## YP5 [P21/m]
DFT-HSE06 results
calculated band gap: 0.68 eV

## MgCdZn2Te4 [Pm]
DFT-PBEsol results
formation energy: -0.48 eV per atom

## TaMo [P4/nmm]
DFT (LDA) results
volume: 16.0 Å³ per atom

## V2FeB2 [P4/mbm]
DFT-r2SCAN results
volume: 9.4 Å³ per atom